Calculated properties

* HfGe4SiN8 in R3m, oxygen incorporated on the nitrogen sublattice (ON) (next to 1 Si), sublattice concentration 1/32: DFT (PBEsol) ΔE_sub -2.18 eV
* Mg2In2Bi in P-1: r²SCAN+rVV10 44 component of the elastic stiffness tensor in Voigt notation 14.0 GPa, 55 component of the elastic stiffness tensor in Voigt notation 10.3 GPa, 66 component of the elastic stiffness tensor in Voigt notation 15.6 GPa, 14 component of the elastic stiffness tensor in Voigt notation -1.3 GPa, 15 component of the elastic stiffness tensor in Voigt notation 0.7 GPa, 16 component of the elastic stiffness tensor in Voigt notation 0.6 GPa
* InBr2 in Pnna: hybrid DFT (HSE06) electronic contribution to the dielectric constant 3.91, index of refraction (n) 1.98, n_max − n_min 0.080, reflectance R (hν < Eg) 0.108, αe 12.2 Å³ per formula unit
* BaAg10Zn2 in Fmmm: DFT (r2SCAN) Ba 5d projected DOS at the Fermi level (states/eV per Ba atom) 0.68, Ag 4d projected DOS at the Fermi level (states/eV per Ag atom) 0.037, Zn 3d projected DOS at the Fermi level (states/eV per Zn atom) 0.007
* AuIn2Se in Cmc21: r²SCAN+rVV10 reflectance at a wavelength of 450 nm 53 %, reflectance at a wavelength of 550 nm 50 %, reflectance at a wavelength of 633 nm 49 %, reflectance at a wavelength of 650 nm 49 %
* Ca3Mg4 in P63/m: DFT (r2SCAN) interband contribution to ε2 at 0.5 eV 125, interband contribution to ε2 at 0.75 eV 45, interband contribution to ε2 at 1 eV 25, interband contribution to ε2 at 1.25 eV 17, interband contribution to ε2 at 1.5 eV 11, interband contribution to ε2 at 2 eV 5.8
* Fr2MgFe(CN)6 in Fm-3m: r²SCAN shifted to the HSE06 gap long-wavelength refractive index 1.77, electronic contribution to the dielectric constant 3.12, RI at 589 nm 1.79, νd 39, direct absorption edge (α = 1 μm⁻¹) 6.04 eV, theoretical excess of the optical onset over the energy gap 0.32 eV
* TaNbIr6 in P4/mmm: DFT (r2SCAN) average Bader volume of Ta 11.1 Å^3, average Bader volume of Nb 11.0 Å^3, average Bader volume of Ir 16.1 Å^3
* LaCoRu in Imma: DFT (r2SCAN) electronic density of states at the Fermi level N(EF) 0.62 per eV per atom
* Ba3Ti3O6(BO3)2 in P-62m: DFT (r2SCAN) ab-plane effective electron mass 2.8 m₀, electron mass parallel to the c-axis 0.58 m₀
* SrAl2Te4 in I422: r²SCAN-L cell volume per atom 33.5 Å³ per atom
* ZnBeSe2 in I-42d: DFT (r2SCAN) structural energy difference, α-NaFeO2-type minus given structure 472 meV per atom
* V2Al5Ge5 in Cmcm: DFT (r2SCAN) dNN(Al–Ge) 2.56 Å, dNN(V–Ge) 2.57 Å
* Zr3InS in Cmcm, (130)-oriented surface: the study of adsorption in HSE06 (starting from r²SCAN's structures) energy of hydrogen adsorption with the Heyd–Scuseria–Ernzerhof (HSE06) functional -1.16 eV
* Zr5Sn3N in P63/mcm: PBEsol+SOC rms electron speed at EF 0.29 ×10⁶ m/s, ħω_ln 17 meV, λ-weighted rms phonon frequency √⟨ω²⟩ 22 meV, λ⟨(ħω)²⟩ 170 meV², phonon energy at which the cumulative electron-phonon coupling λ(ω) reaches half its total 15 meV, energy of the highest-frequency phonon mode 65 meV
* MoTc6Ni in P-6m2: DFT (r2SCAN) formation energy per atom 0.05 eV atom⁻¹
* VP4 in C2/c: DFT (r2SCAN) theoretical min. direct gap 0.54 eV
* cubic CdS in F-43m: DFT (r2SCAN) ε(0) 9.1; vs experimental value: CdS (P63mc): static permittivity = 9.53 (300 K, for longitudinal acoustic mode)
* Hf2CoNiIr2Al2 in P-4m2: DFT (r2SCAN) net magnetization 0.00 μB per atom
* Mg2Pd5Zn in Pbam: DFT (r2SCAN) perceptual lightness L* 82, a* 1, colour coordinate b* 3, chroma (C*ab) 3
* MnZrS3 in P21/m, (100)-oriented surface, t_film = 13.9 Å: HLE17 theoretical Eg 0.00 eV
* RhBi3 in Pnma: r²SCAN+rVV10 density of states at the Fermi level with spin-orbit coupling 0.57 per eV per atom
* NiBi in Cmcm: DFT (r2SCAN) unscreened plasma energy of the conduction electrons 5.73 eV, minimum Drude plasma frequency over polarization directions 5.25 eV, lowest-energy plasmon 15.87 eV, plasmonic quality factor −ε1/ε2 at 633 nm 0.52, solar absorptance at zero transmittance 34 %, luminous transmittance of a 10 nm thick film 23 %
* Y6Ir5Ag in Immm: DFT (r2SCAN) 11 component of the elastic stiffness tensor in Voigt notation 195 GPa, 12 component of the elastic stiffness tensor in Voigt notation 101 GPa, 13 component of the elastic stiffness tensor in Voigt notation 88.2 GPa, 22 component of the elastic stiffness tensor in Voigt notation 168 GPa, 23 component of the elastic stiffness tensor in Voigt notation 100 GPa, 33 component of the elastic stiffness tensor in Voigt notation 197 GPa